Computed values

We ran PET-OMat-S (machine-learned potential) on the manganese nickel nitride Mn₃NiN (P4/mmm, tetragonal) and found that its conventional cell volume is 55.63 Å³ and its number of formula units Z is 1. When SbB₃O₆ (C2, monoclinic) is calculated with r²SCAN+rVV10, the unit cell volume (20 atoms) is 213.8 Å³. When Hf4Se7Te (P3m1) is calculated with rVV10, the cell volume V is 317.4 Å³, the number of formula units Z is 1 and the volume per atom is 26.45 Å³. We ran DFT-PBEsol on the zirconium titanium oxide Zr₆Ti₁₂O (R-3m, rhombohedral) and found that its unit cell volume (hexagonal axes) is 1017 Å³, its number of atoms in the cell is 57 and its volume per atom is 17.83 Å³. When CuInTeS (I2₁2₁2₁, orthorhombic) is calculated with DFT (r2SCAN), the cell volume V is 407.8 Å³ and the number of atoms in the cell is 16. When the Hf-Pd-Cu compound HfPd₂Cu (Pmmn, orthorhombic) is calculated with DFT-PBEsol, the unit cell volume is 119.7 Å³ and the number of formula units Z is 2. We ran SevenNet-l3i5 (machine-learned potential) on the Hf-Ag-Cu compound Hf₃AgCu₂ (P4/mmm, tetragonal) and found that its conventional cell volume (6 atoms) is 106.8 Å³. When the hafnium niobium nitride HfNbN₂ (P4/mmm, tetragonal) is calculated with DFT-PBEsol, the unit cell volume (Z = 1) is 43.73 Å³. We ran DFT-PBE on the Tm-Co-In-Sn compound TmCo₂InSn (P4/nmm, tetragonal) and found that its unit cell volume (Z = 2) is 189.8 Å³. We ran DFT (r2SCAN) on the Zr-Nb-W compound ZrNb₁₄W (Cmmm, orthorhombic) and found that its unit cell volume (Z = 2) is 578.9 Å³ and its volume per atom is 18.09 Å³. When Pt2Ni3Sn4 (P3m1) is calculated with DFT-PBEsol, the volume of the conventional unit cell is 154.9 Å³ and the number of atoms in the cell is 9. When Zn2Hg2SSeTe2 (Cmm2) is calculated with DFT (r2SCAN), the volume of the conventional unit cell (16 atoms) is 446.5 Å³. When L10 CoNi (P4/mmm) is calculated with DFT (LDA), the unit cell volume is 20.07 Å³ and the number of atoms in the cell is 2. We ran DFT-PBEsol on the Zr-Ti-Pb compound Zr₃Ti₃Pb₂ (P-6m2, hexagonal) and found that its conventional cell volume is 160.4 Å³ and its number of formula units Z is 1. When HfOs4Pt (F-43m) is calculated with hybrid DFT (HSE06), the unit-cell volume (24 atoms) is 380.0 Å³. When In₂AlGaMg₂O₈ (Pm, monoclinic) is calculated with DFT-PBE, the cell volume is 165.1 Å³, the number of formula units Z is 1 and the volume per atom is 11.79 Å³.